Simulation summary

| Compound | Symmetry | Functional | Result | lab value |
|---|---|---|---|---|
| CuIn3Se5 | No. 1 | an independent-particle absorption spectrum (r2SCAN, shifted to HSE06's gap) | calculated offset of the absorption edge above Eg 0.08 eV; 589 nm birefringence 0.131; index of refraction n for 589 nm light 3.04 | - |
| W3Ir | No. 194 | DFT-r2SCAN | calculated band-gap energy 0.0 eV | W3Ir (phase not stated): band gap = 0 eV (a metal, no gap) |